First-principles data

## Ca2Rh3ZnGe4 (space group P-4m2, #115)
DFT-r2SCAN results
spectral extent of optical hyperbolicity: 0.00 eV
average interband ε₂ between 800 and 2500 nm: 41

## SrPd2Al3 (space group P6/mmm, #191)
DFT-r2SCAN results
spectral extent of optical hyperbolicity: 0.00 eV
average interband ε₂ between 800 and 2500 nm: 43

## La2Rh5Cu2In (space group P4/mbm, #127)
DFT-r2SCAN results
spectral extent of optical hyperbolicity: 0.00 eV
average interband ε₂ between 800 and 2500 nm: 44

## La5In (space group Cmmm, #65)
DFT-r2SCAN results
spectral extent of optical hyperbolicity: 0.00 eV
average interband ε₂ between 800 and 2500 nm: 59

## Sr2Mg4Au3In (space group P-4m2, #115)
DFT-r2SCAN results
spectral extent of optical hyperbolicity: 0.00 eV
average interband ε₂ between 800 and 2500 nm: 36

## Lu2Sc3S6 (space group C2/m, #12)
DFT-r2SCAN results
spectral extent of optical hyperbolicity: 0.00 eV
average interband ε₂ between 800 and 2500 nm: 8.9

## RhPdAl2 (space group P4/mmm)
DFT-r2SCAN results
spectral extent of optical hyperbolicity: 0.00 eV
average interband ε₂ between 800 and 2500 nm: 17

## CaAuGa4 (space group Cmcm, #63)
DFT-r2SCAN results
spectral extent of optical hyperbolicity: 0.00 eV
average interband ε₂ between 800 and 2500 nm: 61

## BaAu2Zn2 (space group P4/nmm, #129)
DFT-r2SCAN results
spectral extent of optical hyperbolicity: 0.00 eV
average interband ε₂ between 800 and 2500 nm: 35

## Y3IrS2 (space group I4/mmm, #139)
DFT-r2SCAN results
spectral extent of optical hyperbolicity: 0.00 eV
average interband ε₂ between 800 and 2500 nm: 9.8

## YPbSn (space group Cmcm)
DFT-r2SCAN results
spectral extent of optical hyperbolicity: 0.00 eV
average interband ε₂ between 800 and 2500 nm: 39

## Nb4C3As (space group P6_3/mmc, #194)
DFT-r2SCAN results
spectral extent of optical hyperbolicity: 0.00 eV
average interband ε₂ between 800 and 2500 nm: 43

## SrNiPd2Ga4 (space group R-3m)
DFT-r2SCAN results
spectral extent of optical hyperbolicity: 0.00 eV
average interband ε₂ between 800 and 2500 nm: 29

## SbTeSe4 (space group P2/m, #10)
r²SCAN+rVV10 results
spectral extent of optical hyperbolicity: 0.00 eV
average interband ε₂ between 800 and 2500 nm: 9.1

## LaNiRhAl2 (space group P4/nmm, #129)
DFT-r2SCAN results
spectral extent of optical hyperbolicity: 0.00 eV
average interband ε₂ between 800 and 2500 nm: 43

## LaPd8P2 (space group C2/m, #12)
DFT-r2SCAN results
spectral extent of optical hyperbolicity: 0.00 eV
average interband ε₂ between 800 and 2500 nm: 41

## Sc6PSe5 (space group C2/m, #12)
DFT-r2SCAN results
spectral extent of optical hyperbolicity: 0.10 eV
average interband ε₂ between 800 and 2500 nm: 34

## Mg3RuAg2In3 (space group P-62m)
DFT-r2SCAN results
spectral extent of optical hyperbolicity: 0.00 eV
average interband ε₂ between 800 and 2500 nm: 45

## Mg3Pt2Cu (space group Cmmm)
DFT-r2SCAN results
spectral extent of optical hyperbolicity: 0.00 eV
average interband ε₂ between 800 and 2500 nm: 41

## In3Sn (space group P4/mmm, #123)
DFT-r2SCAN results
spectral extent of optical hyperbolicity: 0.00 eV
average interband ε₂ between 800 and 2500 nm: 52

## Sr3Ag8Al3 (space group C2/m, #12)
DFT-r2SCAN results
spectral extent of optical hyperbolicity: 0.00 eV
average interband ε₂ between 800 and 2500 nm: 45

## HoMgIn (space group P-62m, #189)
DFT-r2SCAN results
spectral extent of optical hyperbolicity: 0.00 eV
average interband ε₂ between 800 and 2500 nm: 35

## Au4In3Sn3 (space group Cm, #8)
DFT-r2SCAN results
spectral extent of optical hyperbolicity: 0.00 eV
average interband ε₂ between 800 and 2500 nm: 57

## Cu2Au2Bi (space group P4/mbm)
DFT-r2SCAN results
spectral extent of optical hyperbolicity: 0.00 eV
average interband ε₂ between 800 and 2500 nm: 40